First-principles data

C8H8N2O3 (space group P-1) was studied in r2SCAN+rVV10, where its ∂E_g/∂p equals -151 meV/GPa, its theoretical dE_g/d ln V equals 2.02 eV, its theoretical direct band gap deformation potential ∂E_g,dir/∂ln V equals 1.55 eV and its bulk modulus equals 13.4 GPa.